Simulation summary

Task: estimate the r2SCAN result for cubic molybdenum(VI) sulfide (MoS₃) [Pm-3m].
Answer: conventional cell volume (Z = 1) 101.4 Å³ and volume per atom 25.36 Å³

Q: What does SOGGA give for orthorhombic MgCdTe₂ [Amm2]?
A: The cell volume is 530.6 Å³ and the number of formula units Z is 4.

Q: What does r2SCAN give for monoclinic RuCuO₄ [P2₁/c]?
A: The cell volume V is 120.7 Å³ and the number of formula units Z is 2.

Q: What does r2SCAN give for monoclinic Ga₄SnSe₇ [Pc]?
A: The volume of the conventional unit cell is 649.4 Å³ and the number of formula units Z is 2.

Q: What does PBEsol give for cubic VTiSi [F-43m]?
A: The cell volume (12 atoms) is 209.3 Å³.

Task: estimate the rev-vdW-DF2 result for rhombohedral As₂TeI [R-3m].
Answer: conventional cell volume (hexagonal axes) 694.8 Å³ and number of formula units Z 6

Q: What does PET-MAD-S 1.6 (machine-learned potential) give for Ruddlesden-Popper dibarium stannate?
A: The unit cell volume is 230.1 Å³ and the number of atoms in the cell is 14.

Q: What does r²SCANh give for monoclinic Ag₃BiTe₄ [C2/m]?
A: The conventional cell volume is 445.8 Å³, the number of atoms in the cell is 16 and the volume per atom is 27.86 Å³.

Q: What does PBEsol give for Pt6Mn5Fe [C2/m] (remark: not the ground state)?
A: The cell volume V is 341.6 Å³ and the number of formula units Z is 2.

Task: estimate the PBEsol result for tetragonal Sr₂RuFeO₆ [P4/mmm].
Answer: unit cell volume (Z = 1) 115.7 Å³ and volume per atom 11.57 Å³

Task: estimate the r²SCAN+rVV10 result for orthorhombic bromine mononitrate (NO₃Br) [P2₁2₁2₁].
Answer: unit cell volume 306.2 Å³ and number of formula units Z 4

Task: estimate the PBEsol result for tetragonal Hg₄SSe₂Te [P-4m2].
Answer: cell volume (8 atoms) 235.4 Å³ and volume per atom 29.43 Å³